[HSEsol] Mg2Cd5STe6 (space group Cm, No. 8), neutral S_i, 28 atoms per supercell: calculated largest spacing between adjacent energy levels near the Fermi level = 1.937 eV, calculated energy separation between the highest filled and lowest empty states = 1.937 eV
[r²SCAN] intermetallic MgZr4In (space group Cmmm, No. 65): Mg–In nearest-neighbor distance = 3.09 Å, shortest Zr–Zr distance = 3.09 Å